First-principles data

With r2SCAN+rVV10, we obtain for the YGe3 (010)/RbHoSe2 (10-14) interface, coincidence cell 2 a shortest distance across of 2.86 Å and an interface dipole of 0.295 eV. Calculations on Li_Cd in CdZnSe2 (space group No. 160) (in the growth that favours it most) with r2SCAN+rVV10 with HSE06 band edges yield a formation energy with Fermi level at valence band top (charge +1) of 1.36 eV, a formation energy with Fermi level at valence band top (charge 0) of 0.88 eV and a formation energy with Fermi level at valence band top (charge -1) of 0.96 eV. With r2SCAN, we obtain for Na2Pd(NO2)4 (space group Pna21) a calculated band gap of 2.25 eV. Calculations on Sr2AgIn12 (space group No. 125) with r2SCAN yield an energy of formation of -0.29 eV per atom. Calculations on Cd4AsPAt2 (space group I-4) with HSE06 yield a volume of 34.6 Å³ per atom. With HSE06, we obtain for B10N8AsP (space group No. 21) a mean distance from As to its 4 nearest neighbours of 1.911 Å. With r2SCAN+U, we obtain for the (110) face of Ba2NiRhO6 (space group No. 225) (2 O termination above Ba2NiRhO2) an outer atoms move out from slab middle (O) of -0.08 Å. With PBEsol, we obtain for Ca2IrRhN2 (space group No. 47) (on the lattice of Sr2IrRhN2) a lowest optical phonon at the zone centre (negative if imaginary) of 58.06 cm⁻¹. Calculations on H_i in Ba3SrZn2W2O12 (space group No. 160) with r2SCAN with HSE06 band edges (remark: further charges may be stable) yield a zero phonon line (hole capture at charge 0) of 3.66 eV, a relaxation energy (hole capture at charge 0) of 0.98 eV, a mean phonon energy (hole capture at charge 0) of 74 meV, a lower bound on the Huang Rhys factor (hole capture at charge 0) of 13.2, a classical barrier to nonradiative capture (hole capture at charge 0) of 1.83 eV and an emission peak if radiative (hole capture at charge 0) of 2.68 eV. With r2SCAN+rVV10, we obtain for amorphous (ZnO)0.701(In2O3)0.096(GeO2)0.169(Ga2O3)0.034 (remark: a learned potential made the glass) a density of 5.67 g/cm³. With r2SCAN, we obtain for β-WB (space group No. 63) a compliances at 0 K (S11) of 2.32 1/TPa, a compliances at 0 K (S22) of 2.54 1/TPa, a compliances at 0 K (S33) of 2.30 1/TPa, a compliances at 0 K (S12) of -0.83 1/TPa, a compliances at 0 K (S13) of -0.51 1/TPa and a compliances at 0 K (S23) of -0.82 1/TPa. With HSE06, we obtain for Va_As in CuAu-ordered GaAlAs2 (space group No. 115) a transition level above valence band (-1/-2) of 1.60 eV, a transition level below conduction band (-1/-2) of 0.24 eV, a transition level above valence band (-2/-3) of 1.76 eV and a transition level below conduction band (-2/-3) of 0.09 eV. With r2SCAN, we obtain for Mn6GeSi (space group No. 187) a density of 6.81 g/cm³, an energy above competing phases of 62 meV/atom, a cohesive energy of 3.65 eV/atom and a states at Fermi level of 0.50 per eV per atom. With r2SCAN+rVV10, we obtain for amorphous Ge31Ga11Se58 (remark: a learned potential made the glass) a density of 4.63 g/cm³. With PBEsol, we obtain for B11 TiAu an energy of formation of -0.48 eV per atom. With r2SCAN+rVV10, we obtain for YHgTe2 (space group No. 2) a field gradient Vzz (Y) of 3.15 ×10²¹ V/m² and a field gradient's asymmetry (Y) of 0.29. With r2SCAN, we obtain for Mg2Ni3Al9 (space group C2/c) (remark: metallic, and in good metals electrons carry most of the heat) a bulk over shear modulus of 2.06, a longitudinal sound speed of 6.92 km/s, a transverse sound speed of 3.76 km/s, a mean sound speed of 4.19 km/s, a Debye temperature of 507 K and a minimum lattice thermal conductivity of 1.3 W/(m K). With r2SCAN, we obtain for TaVW14 (space group No. 65) a mean Bader basin volume (Ta) of 13.9 Å³, a mean Bader basin volume (V) of 10.3 Å³ and a mean Bader basin volume (W) of 16.4 Å³. Calculations on NaNpI6 (space group No. 148) with r2SCAN+U yield a mean Bader basin volume (Na) of 10.7 Å³, a mean Bader basin volume (Np) of 21.1 Å³ and a mean Bader basin volume (I) of 52.1 Å³. With r2SCAN, we obtain for Pd2CuAg (space group No. 123) (remark: metallic, and in good metals electrons carry most of the heat) a bulk over shear modulus of 3.86, a longitudinal sound speed of 4.35 km/s, a transverse sound speed of 1.91 km/s, a mean sound speed of 2.15 km/s, a Debye temperature of 262 K and a minimum lattice thermal conductivity of 0.76 W/(m K). Calculations on ScPdAuSn (space group F-43m) (on the lattice of ScPdCuSn) with r2SCAN yield a mean distance to the nearest neighbour of 2.799 Å and a mean distance from the Au site to its 8 nearest neighbours of 2.799 Å. Calculations on Pd3Au3Te8 (space group No. 166) with r2SCAN+rVV10 yield a unscreened plasma energy of free electrons of 3.03 eV, a lowest plasmon of 15.97 eV, a plasmonic quality −ε1/ε2 at 633 nm of 0.09, a sunlight absorbed by an opaque piece of 40 %, a daylight through a 10 nm film of 29 % and a width of hyperbolic range of 0.00 eV. With PBEsol, we obtain for PbZn4Se2Te3 (space group No. 119) a mean electron mass of 0.30 electron masses. Calculations on the hexagonal ZnS (0001)A/Er2O2Se (0001) interface with r2SCAN+rVV10 yield a shortest distance across of 2.06 Å.